First-principles data

## Mg$_3$HgIr$_2$Cu$_6$ intermetallic [R3m, No. 160]
r2SCAN results
unit-cell volume (hexagonal axes): 526.5 Å³
number of formula units Z: 3

## NaCl-type silver(I) iodide
PET-OMat-S (machine-learned potential) results
conventional cell volume: 232.2 Å³
number of formula units Z: 4
volume per atom: 29.03 Å³

## barium hafnium oxide (Ba$_4$Hf$_3$O$_{10}$) [I4/mmm, No. 139]
r2SCAN+D3(BJ) results
unit cell volume: 521.6 Å³
number of formula units Z: 2

## CsK$_6$NaGe$_6$Si$_2$ [Pa$\bar{3}$, No. 205]
HSEsol results
cell volume V: 2063 Å³
number of formula units Z: 4
volume per atom: 32.23 Å³

## CsMn$_4$AsTe$_3$ [Amm2, No. 38]
r2SCAN+rVV10 results
unit cell volume: 593.1 Å³
number of formula units Z: 2

## Zr$_3$Pd$_4$ intermetallic [R$\bar{3}$, No. 148]
r2SCAN results
conventional cell volume (hexagonal axes): 758.5 Å³
number of formula units Z: 6
volume per atom: 18.06 Å³

## yttrium mercury oxide (Y$_2$HgO$_4$) [C2/m, No. 12]
r2SCAN results
cell volume V (28 atoms): 415.2 Å³

## MoPt$_3$ intermetallic [I4/mmm, No. 139]
r2SCAN results
unit-cell volume (8 atoms): 121.4 Å³

## Ce7O12 [R-3]
r2SCAN results
unit cell volume (hexagonal axes): 888.6 Å³
number of atoms in the cell: 57

## W$_6$Ta intermetallic [P$\bar{1}$, No. 2]
r2SCAN results
cell volume: 113.0 Å³
number of formula units Z: 1

## Zr$_4$CoCu$_3$ intermetallic [Pmm2, No. 25]
r2SCAN results
unit cell volume: 138.2 Å³
number of atoms in the cell: 8
volume per atom: 17.27 Å³

## Cd$_4$S$_2$SeTe [P$\bar{4}$m2, No. 115]
Stillinger-Weber (force field) results
unit cell volume: 221.0 Å³
number of formula units Z: 1
volume per atom: 27.62 Å³